Calculated properties

L12 Ag3In
functional: DFT (LDA)
unit cell volume (Z = 1): 68.12 Å³

rhombohedral BaZr(BO3)2 in #148
functional: DFT-PBE
unit cell volume (hexagonal axes): 404.7 Å³
number of formula units Z: 3

orthorhombic CsZnMnF6 in #74
functional: DFT (r2SCAN)
volume of the unit cell (36 atoms): 563.4 Å³

CsKMg2Sb2 in P4mm
functional: ωB97X
unit cell volume: 212.3 Å³
number of formula units Z: 1

cubic La4Ge3 in #220
functional: DFT (r2SCAN)
unit cell volume (28 atoms): 829.6 Å³

hexagonal ReIr3 in #194
functional: DFT (r2SCAN)
unit cell volume (Z = 2): 114.0 Å³
volume per atom: 14.25 Å³

PbO in P4/nmm
functional: B3LYP
remark: it relaxed far from the starting structure
unit cell volume: 110.2 Å³
number of atoms in the cell: 4

Ti4CoIr3As4 in P-43m
functional: DFT-PBEsol
conventional cell volume (Z = 1): 194.8 Å³

orthorhombic MoPd4Ag in #47
functional: DFT (r2SCAN)
volume of the conventional unit cell: 91.75 Å³
number of formula units Z: 1
volume per atom: 15.29 Å³

monoclinic SrP3 in #12
functional: hybrid DFT (HSE06)
unit cell volume: 711.7 Å³
number of atoms in the cell: 32

tetragonal Nb3Rh2Pt in #123
functional: OFR2
cell volume (6 atoms): 93.45 Å³

tetragonal CuAgB2S4 in #82
functional: DFT (r2SCAN)
conventional cell volume: 242.0 Å³
number of atoms in the cell: 16

monoclinic MnPtNi4 in #10
functional: r²SCAN+rVV10
cell volume: 70.64 Å³
number of formula units Z: 1
volume per atom: 11.77 Å³

half-Heusler ErPdSb
functional: AM05
unit cell volume (Z = 4): 269.6 Å³

GaCl2I in C2/m
functional: PET-OMat-S+D3(BJ) (machine-learned potential)
cell volume V (16 atoms): 546.7 Å³

LuAgSe2 in P212121
functional: r²SCAN+rVV10
unit cell volume (16 atoms): 375.4 Å³